Computed values

PbSc2S4 (space group Pnma, orthorhombic), temperature: 300
functional: Boltzmann equation in r2SCAN+rVV10
average lattice thermal conductivity at room temperature from the Boltzmann transport equation with r2SCAN: 1.13 W/m·K
smallest principal value of the lattice thermal conductivity tensor at room temperature from the Boltzmann transport equation with r²SCAN: 0.67 W/m·K
r2SCAN Boltzmann-transport lattice thermal conductivity anisotropy (highest/lowest direction) at room temperature: 2.93
mean relative phonon linewidth at room temperature (dispersion-corrected r2SCAN): 5.3 %
coherence fraction κ_C/(κ_P + κ_C) at room temperature in vdW-corrected r2SCAN: 33 %

LiBePO4 (space group Pna21)
functional: r2SCAN meta-GGA
ρ_calc: 2.65 g/cm3
decomposition energy ΔE_d (compound minus competing phases): 13 meV/atom
E_coh per atom: 5.56 eV/atom

BiAsSe2Te (space group R3m, rhombohedral), 2D form, 1L nanosheet
functional: PBE+D3(BJ)
cleaving energy: 0.44 J/m^2

ZnSO4 (space group Cmcm, orthorhombic)
functional: r2SCAN+rVV10
ΔH_f: -1.62 eV/atom
observed: ZnSO4 (orthorhombic, Pnma): formation enthalpy -982.8 kJ/mol, or -1.698 eV/atom (298 K)

ZnIn2 (space group Fm-3m, cubic)
functional: GGA-PBEsol
minimum optical phonon frequency ω_min at the Γ point (imaginary modes negative): 102.9 1/cm
dimensionless electron–phonon coupling λ_el-ph: 0.547
electron mean free path at room temperature: 11.42 nm

LiRhSeS (space group P3m1, trigonal)
functional: r2SCANh
calculated VBM–CBM gap: 1.62 eV

double perovskite Cs2LiLuCl6
functional: HSE06 hybrid DFT
calculated E_g (direct): 6.75 eV

Y2AgAu (space group Fm-3m)
functional: r2SCAN meta-GGA
ΔH_f: -0.63 eV/atom